Computed values

O6PdPuSr (P-31c, trigonal) by r2SCAN → nearest neighbours (Pd–O) 2.01 Å, nearest neighbours (Pu–O) 2.06 Å, nearest neighbours (Sr–O) 2.51 Å
zinc telluride (ZnTe) (R-3, rhombohedral) by r²SCAN+rVV10 → magnetic moment 0.00 μB/atom
LaO6Pb2Ta (R-3, rhombohedral) by HSE06 → calculated smallest direct gap 3.964 eV, shear modulus (Hill average) 40.09 GPa, Young's modulus (Hill average) 105.6 GPa, elastic constant C11 154.8 GPa, elastic constant C12 90.09 GPa, elastic constant C13 58.67 GPa
amorphous Zr49Sc32Hf19 oxynitride with 9% N by r²SCAN with HSE06's shift (remark: a learned potential made the glass) → calculated Tauc gap 4.126 eV, refractive index at 633 nm 2.221
monoclinic lanthanum orthoniobate(010), outermost layer 2 O, subsurface La by r2SCAN → outer atoms move out from slab middle (O) -0.08 Å
R-3c GaF3(01-12) on R-3c AlF3(01-12) by r²SCAN+rVV10 with HSE06 band edges → valence offset (film less substrate) -0.289 eV, conduction offset (film less substrate) -3.27 eV
Au2Pd3Ti2 (C2/m, monoclinic) by r2SCAN → field gradient Vzz (Ti) 0.94 ×10²¹ V/m², field gradient's asymmetry (Ti) 1, quadrupole coupling size (Ti) 5.62 MHz, highest NQR line (Ti) 1.08 MHz
Na2WO4 (Fd-3m) by PBEsol → electronic permittivity 2.87
Al2In4N3Sb3 (P3m1, trigonal) by LDA → density of states within about 0.4 eV of the Fermi level 0.321 states/eV per atom
Mo5Ta3 (Imm2, orthorhombic), under biaxial strain of +2% in the (100) plane, other dimensions fixed by r2SCAN → mean distance to the nearest neighbour 2.771 Å, shortest distance from Ta to its first shell of neighbours 2.756 Å, longest distance from Ta to its first shell of neighbours 3.309 Å
Tl2PaF7 (C2/c) by r2SCAN → electron effective mass 44.00 m_e
zirconium(IV) molybdate (ZrMo2O8) (C2/m, monoclinic) by r²SCAN, of the electrons alone, at long wavelengths → birefringence 0.189, refractive index 2.054
Au2Ga6Pt (Immm, orthorhombic) by r2SCAN → states at the Fermi level 0.38 per eV per atom
palladium diarsenide (PdAs2) (C2/c, monoclinic), at a temperature of 300 K by r2SCAN → lattice thermal conductivity (a) 16 W/(m K), lattice thermal conductivity (b) 25 W/(m K), lattice thermal conductivity (c) 29 W/(m K)
Ir2SrZn2 (I4/mmm, tetragonal) by r2SCAN → states at the Fermi level per eV per atom of its element (Sr 4d) 0.15, states at the Fermi level per eV per atom of its element (Ir 5d) 0.31, states at the Fermi level per eV per atom of its element (Zn 3d) 0.010
Al8LaMn4 (I4/mmm, tetragonal) by r2SCAN → states at the Fermi level per eV per atom of its element (La 5d) 0.31, states at the Fermi level per eV per atom of its element (La 4f) 0.082, states at the Fermi level per eV per atom of its element (Mn 3d) 0.54, states at the Fermi level per eV per atom of its element (Al 3p) 0.16
iridium monoboride (IrB) (Cmcm, orthorhombic), (100) facet, 8.1 Å thick layer by PBEsol → surface energy 2.64 J/m2
Cr2MoW (P4/mmm, tetragonal) by r2SCAN → interband ε2 (0.5 eV) 27, interband ε2 (0.75 eV) 32, interband ε2 (1 eV) 36, interband ε2 (1.25 eV) 55, interband ε2 (1.5 eV) 39, interband ε2 (2 eV) 33
InSnVF6 (P1), 119Sn Mössbauer spectrum by r²SCAN+rVV10 → isomer shift against CaSnO3 or SnO2 (Sn) 3.75 mm/s, quadrupole splitting (Sn) 1.35 mm/s, field gradient Vzz (Sn) -16.2 ×10²¹ V/m², field gradient's asymmetry (Sn) 0.20
F8Tl2U (I4/mmm, tetragonal) by r2SCAN → nearest neighbours (U–F) 2.13 Å, nearest neighbours (Tl–F) 2.83 Å
Fe5IrTi6 (Immm, orthorhombic) by r2SCAN → Curie temperature 607 K, mean field temperature 719 K, Curie Weiss temperature 716 K
KCaYBr6 (P-31c) by r²SCAN+rVV10 → nearest neighbours (Y–Br) 2.80 Å, nearest neighbours (Ca–Br) 2.88 Å, nearest neighbours (K–Br) 3.24 Å
PdSn2Sr (Cmcm, orthorhombic) by r2SCAN → interband ε2 (0.5 eV) 43, interband ε2 (0.75 eV) 23, interband ε2 (1 eV) 19, interband ε2 (1.25 eV) 14, interband ε2 (1.5 eV) 12, interband ε2 (2 eV) 14
AsCdISr (R-3m, rhombohedral) by r²SCAN+rVV10 → electron density of states mass 0.41 m_e, effective density of conduction states at 300 K 6.5e+18 per cm³, distance to the next conduction band 0.42 eV, hole mass 0.87 m_e, hole density of states mass 1.9 m_e, effective density of valence states at 300 K 6.6e+19 per cm³
beta-yttrium(III) fluoride, hole trapped by its own lattice distortion by r2SCAN → trapping energy 1.57 eV, level above valence band 4.24 eV, distortion energy 2.67 eV, hopping barrier 0.15 eV
Au3Cr (Pm-3m, cubic), under biaxial strain of +2% in the (001) plane, other dimensions fixed by PBEsol → magnetic moment 1.12 μB/atom
SnTe4Zn3 (I-42m, tetragonal) by PBEsol (remark: without LO-TO splitting) → highest zone-center phonon 185 cm-1
HfSb3 (Cmcm, orthorhombic) by LDA → calculated band gap 0.00 eV
PdBr3F (C2/m) by r2SCAN → interband ε2 (0.5 eV) 3.6, interband ε2 (0.75 eV) 1.2, interband ε2 (1 eV) 2.2, interband ε2 (1.25 eV) 4.1, interband ε2 (1.5 eV) 7.0, interband ε2 (2 eV) 4.1
Rh2Ga2Ge (P-3m1) by MACE-MPA-0 (machine-learned potential) → lowest optical phonon at the zone centre (negative if imaginary) 102.5 cm⁻¹
Pb2ZrTiO6(110) (I4mm) [perovskite (100)] with a Ge(100) (Fd-3m) overlayer by r²SCAN+rVV10 → work of separation 0.90 J/m², shortest distance across 1.92 Å, interface dipole 1.70 eV
Lu2WO6(100) (P2/c) with a TiO(001) (C2/m) overlayer by r²SCAN+rVV10 → shortest distance across 1.88 Å, interface dipole -0.713 eV